First-principles data

At the DFT (r2SCAN) level, Y<sub>6</sub>BiSe<sub>3</sub>S<sub>2</sub> in C2/m, No. 12 shows a DOS at E<sub>F</sub> with SOC of 0.44 per eV per atom.

At the DFT (r2SCAN) level, Sc<sub>4</sub>PtAg<sub>3</sub> in P4/mmm, No. 123 shows a DOS at E<sub>F</sub> with SOC of 0.66 per eV per atom.

At the DFT (r2SCAN) level, Sr2PtAu in P21/m shows a DOS at E<sub>F</sub> with SOC of 0.40 per eV per atom.

At the DFT (r2SCAN) level, Zr<sub>5</sub>IrZn<sub>4</sub> in P4/mmm, No. 123 shows a DOS at E<sub>F</sub> with SOC of 0.41 per eV per atom and a SOC-corrected cohesive energy of 4.45 eV/atom.

At the DFT (r2SCAN) level, CaHf<sub>2</sub>P<sub>3</sub> in P-3m1, No. 164 shows a DOS at E<sub>F</sub> with SOC of 0.24 per eV per atom and a SOC-corrected cohesive energy of 5.49 eV/atom.

According to DFT (r2SCAN), Mg<sub>4</sub>PdPt<sub>2</sub> in R-3m, No. 166 has a DOS at E<sub>F</sub> with SOC of 0.32 per eV per atom.

At the DFT (r2SCAN) level, MgV<sub>2</sub>Pt<sub>9</sub> in P4/mmm, No. 123 shows a DOS at E<sub>F</sub> with SOC of 0.71 per eV per atom and a SOC-corrected cohesive energy of 5.34 eV/atom.

At the DFT (r2SCAN) level, Fe<sub>3</sub>Sn<sub>2</sub> in Pnma, No. 62 shows a DOS at E<sub>F</sub> with SOC of 0.43 per eV per atom.

According to DFT (r2SCAN), Pd<sub>5</sub>Au<sub>4</sub>Zn in P4/mmm, No. 123 has a DOS at E<sub>F</sub> with SOC of 0.42 per eV per atom.

At the DFT (r2SCAN) level, Cu<sub>8</sub>In<sub>3</sub>Sn in R3m, No. 160 shows a DOS at E<sub>F</sub> with SOC of 0.19 per eV per atom.

At the r²SCAN+rVV10 level, Pt<sub>2</sub>Te<sub>3</sub> in R-3c, No. 167 shows a DOS at E<sub>F</sub> with SOC of 0.47 per eV per atom.

At the DFT (r2SCAN) level, MgNiIr<sub>4</sub>Ga<sub>2</sub> in P4/mmm, No. 123 shows a DOS at E<sub>F</sub> with SOC of 0.35 per eV per atom.

According to r²SCAN+rVV10, Y<sub>8</sub>GeAs<sub>3</sub>Te<sub>3</sub> in R-3m, No. 166 has a DOS at E<sub>F</sub> with SOC of 0.41 per eV per atom.

At the DFT (r2SCAN) level, Er3Pt2Ga9 in Immm shows a DOS at E<sub>F</sub> with SOC of 0.27 per eV per atom.

At the DFT (r2SCAN) level, VCo<sub>2</sub>Pt<sub>3</sub> in Cmmm, No. 65 shows a DOS at E<sub>F</sub> with SOC of 0.66 per eV per atom and a SOC-corrected cohesive energy of 5.20 eV/atom.

According to DFT (r2SCAN), LiSrPu<sub>2</sub>N<sub>4</sub> in Cmcm, No. 63 has a DOS at E<sub>F</sub> with SOC of 0.34 per eV per atom.

At the DFT (r2SCAN) level, HfPt6Cu in P4/mmm shows a DOS at E<sub>F</sub> with SOC of 0.85 per eV per atom and a SOC-corrected cohesive energy of 5.73 eV/atom.

At the DFT (r2SCAN) level, IrAl<sub>3</sub> in P6<sub>3</sub>/mmc, No. 194 shows a DOS at E<sub>F</sub> with SOC of 0.23 per eV per atom and a SOC-corrected cohesive energy of 5.03 eV/atom.

At the DFT (r2SCAN) level, Rh<sub>13</sub>Pt<sub>3</sub> in Amm2, No. 38 shows a DOS at E<sub>F</sub> with SOC of 1.32 per eV per atom and a SOC-corrected cohesive energy of 5.25 eV/atom.

According to DFT (r2SCAN), Ta<sub>3</sub>VGe<sub>2</sub>C<sub>2</sub> in P3m1, No. 156 has a DOS at E<sub>F</sub> with SOC of 0.34 per eV per atom.

According to r²SCAN+U, NiPtO<sub>4</sub> in I4<sub>1</sub>md, No. 109 has a DOS at E<sub>F</sub> with SOC of 0.41 per eV per atom.

At the DFT (r2SCAN) level, Zr<sub>2</sub>PtZn in Amm2, No. 38 shows a DOS at E<sub>F</sub> with SOC of 0.82 per eV per atom and a SOC-corrected cohesive energy of 5.15 eV/atom.

According to DFT (r2SCAN), MgIr<sub>2</sub>Ge in Cmcm, No. 63 has a DOS at E<sub>F</sub> with SOC of 0.62 per eV per atom.

At the DFT (r2SCAN) level, Sc5As2Te2 in Cmce shows a DOS at E<sub>F</sub> with SOC of 0.48 per eV per atom.